Simulation summary

Task: estimate the r2SCAN result for Al₂CuSc₃ (P4/mmm, tetragonal).
Answer: elastic tensor component C11 131 GPa, elastic tensor component C12 51.0 GPa, elastic tensor component C13 74.5 GPa, elastic tensor component C33 108 GPa, elastic tensor component C44 80.3 GPa and elastic tensor component C66 74.5 GPa

Q: What does r2SCAN give for Ca₅Ge₂P (I4/mcm, tetragonal)?
A: The elastic tensor component C11 is 103 GPa, the elastic tensor component C12 is 20.3 GPa, the elastic tensor component C13 is 24.8 GPa, the elastic tensor component C33 is 64.5 GPa, the elastic tensor component C44 is 29.9 GPa and the elastic tensor component C66 is 42.2 GPa.

Task: estimate the r2SCAN result for Sr4Cu2Al3 (C2/m).
Answer: elastic tensor component C44 13.3 GPa, elastic tensor component C55 21.7 GPa, elastic tensor component C66 22.9 GPa, elastic tensor component C15 -4.2 GPa, elastic tensor component C25 -4.8 GPa and elastic tensor component C35 8.5 GPa

Task: estimate the r2SCAN+U result for CoMn₂O₁₂P₃ (P1̄, triclinic).
Answer: elastic tensor component C24 -6.8 GPa, elastic tensor component C25 16.8 GPa, elastic tensor component C26 -7.1 GPa, elastic tensor component C34 -5.7 GPa, elastic tensor component C35 15.3 GPa and elastic tensor component C36 4.3 GPa

Q: What does r2SCAN+U give for O₃₀Ti₇W₆ (P1, triclinic)?
A: The elastic tensor component C45 is -1.6 GPa, the elastic tensor component C46 is 5.2 GPa and the elastic tensor component C56 is 3.7 GPa.

Q: What does r2SCAN give for AgCu₃ (P1̄, triclinic)?
A: The elastic tensor component C45 is -16.4 GPa, the elastic tensor component C46 is -8.8 GPa and the elastic tensor component C56 is 8.6 GPa.

Task: estimate the r2SCAN result for Ga₃Mg₄Pt (Pmm2, orthorhombic).
Answer: elastic tensor component C11 56.3 GPa, elastic tensor component C12 53.2 GPa, elastic tensor component C13 41.5 GPa, elastic tensor component C22 129 GPa, elastic tensor component C23 51.6 GPa and elastic tensor component C33 136 GPa

Q: What does r2SCAN give for La6Pd13Cd4 (Im-3m)?
A: The elastic tensor component C11 is 129 GPa, the elastic tensor component C12 is 82.3 GPa and the elastic tensor component C44 is 45.2 GPa.

Q: What does r2SCAN give for Na2In2B2P4O16(OH)2 (P21/c)?
A: The elastic tensor component C44 is 39.9 GPa, the elastic tensor component C55 is 35.1 GPa, the elastic tensor component C66 is 31.6 GPa, the elastic tensor component C15 is 0.8 GPa, the elastic tensor component C25 is -1.4 GPa and the elastic tensor component C35 is -9.4 GPa.

Q: What does r2SCAN give for BaSr2Fe2N4 (Immm) (remark: elastically unstable)?
A: The elastic tensor component C11 is 124 GPa, the elastic tensor component C12 is 27.8 GPa, the elastic tensor component C13 is 56.4 GPa, the elastic tensor component C22 is 134 GPa, the elastic tensor component C23 is 43.0 GPa and the elastic tensor component C33 is 155 GPa.

Q: What does r2SCAN give for Fe₇NiPtTa₃ (P3m1, trigonal)?
A: The elastic tensor component C11 is 306 GPa, the elastic tensor component C12 is 127 GPa, the elastic tensor component C13 is 106 GPa, the elastic tensor component C33 is 348 GPa, the elastic tensor component C44 is 69.0 GPa and the elastic tensor component C14 is 6.6 GPa.

Task: estimate the r2SCAN result for Cr4ZnC2As (P-6m2).
Answer: elastic tensor component C11 249 GPa, elastic tensor component C12 109 GPa, elastic tensor component C13 72.5 GPa, elastic tensor component C33 205 GPa and elastic tensor component C44 82.2 GPa

Q: What does r2SCAN give for Li2Si3O7 (Pbcm)?
A: The elastic tensor component C11 is 115 GPa, the elastic tensor component C12 is 39.2 GPa, the elastic tensor component C13 is 59.3 GPa, the elastic tensor component C22 is 129 GPa, the elastic tensor component C23 is 38.7 GPa and the elastic tensor component C33 is 165 GPa.

Task: estimate the r2SCAN result for Hf3N4 (C2/m).
Answer: elastic tensor component C44 128 GPa, elastic tensor component C55 127 GPa, elastic tensor component C66 105 GPa, elastic tensor component C15 -9.7 GPa, elastic tensor component C25 -7.6 GPa and elastic tensor component C35 -1.1 GPa

Q: What does r2SCAN give for Bi₅Mg₄Rh₂ (P2/m, monoclinic)?
A: The elastic tensor component C11 is 54.4 GPa, the elastic tensor component C12 is 27.0 GPa, the elastic tensor component C13 is 51.6 GPa, the elastic tensor component C22 is 97.6 GPa, the elastic tensor component C23 is 32.0 GPa and the elastic tensor component C33 is 70.8 GPa.

Task: estimate the r2SCAN+rVV10 result for Mg6SnBi2 (Immm) (remark: elastically unstable).
Answer: elastic tensor component C44 -4.6 GPa, elastic tensor component C55 -2.4 GPa and elastic tensor component C66 -2.8 GPa